Task: estimate the BEEF-vdW result for CdZnHgMgTe4 (No. 8).
Answer: volume of the unit cell 561.8 Å³ and number of formula units Z 2